{"formula": "Cr2FeIr9", "sg": "P-3m1", "xc": "DFT-r2SCAN", "cell volume V (12 atoms) [Å³]": 165.4}
{"formula": "body-centered cubic tantalum metal", "xc": "DFT-HSE06", "volume of the conventional unit cell [Å³]": 36.12, "number of atoms in the cell": 2, "volume per atom [Å³]": 18.06}
{"formula": "Cd4SSeTe2", "sg": "Pm", "xc": "DFT-PBEsol", "cell volume V [Å³]": 246.3, "number of formula units Z": 1}
{"formula": "BaV2O8Se", "sg": "Pnma", "xc": "rev-vdW-DF2", "cell volume V (48 atoms) [Å³]": 675.8, "volume per atom [Å³]": 14.08}
{"formula": "SnPdAuIn", "sg": "P3m1", "xc": "DFT-PBEsol", "unit cell volume (4 atoms) [Å³]": 83.11, "volume per atom [Å³]": 20.78}
{"formula": "YTiNbO6", "sg": "P21/c", "xc": "DFT-r2SCAN", "unit cell volume (Z = 4) [Å³]": 422.3, "volume per atom [Å³]": 11.73}
{"formula": "AuRb3BrF3", "sg": "P3m1", "xc": "DFT-r2SCAN", "volume of the conventional unit cell [Å³]": 213.7, "number of atoms in the cell": 8, "volume per atom [Å³]": 26.71}
{"formula": "Li2Si2O5", "sg": "Ccc2", "xc": "SevenNet-0+D3(BJ) (machine-learned potential)", "unit cell volume (Z = 4) [Å³]": 408.5, "volume per atom [Å³]": 11.35}
{"formula": "Os2LaSi2", "sg": "I4/mmm", "xc": "PET-OMat-S (machine-learned potential)", "unit cell volume (Z = 2) [Å³]": 180.5, "volume per atom [Å³]": 18.05}
{"formula": "alpha-Ca2SiO5H2", "xc": "DFT-r2SCAN", "conventional cell volume (Z = 8) [Å³]": 921.6, "volume per atom [Å³]": 11.52}
{"formula": "Pu2Pt2Ge", "sg": "P4/mbm", "xc": "DFT-r2SCAN", "remark": "not the ground state", "cell volume (Z = 2) [Å³]": 217.3, "volume per atom [Å³]": 21.73}
{"formula": "TiZrPbSnO6", "sg": "Pmm2", "xc": "DFT-r2SCAN", "conventional cell volume [Å³]": 137.4, "number of atoms in the cell": 10}
{"formula": "HgCd3STe3", "sg": "Ima2", "xc": "Stillinger-Weber (force field)", "conventional cell volume [Å³]": 1007, "number of atoms in the cell": 32}
{"formula": "spinel zinc gallate", "sg": "Fd-3m", "xc": "r2SCAN+D4", "volume of the unit cell [Å³]": 572.7, "number of atoms in the cell": 56}
{"formula": "HfZnCdSe4", "sg": "I-4", "xc": "DFT-r2SCAN", "unit cell volume (14 atoms) [Å³]": 393.8, "volume per atom [Å³]": 28.13}
{"formula": "Hf3Sn", "sg": "P63/mmc", "xc": "DFT-r2SCAN", "unit cell volume (Z = 2) [Å³]": 171.7, "volume per atom [Å³]": 21.46}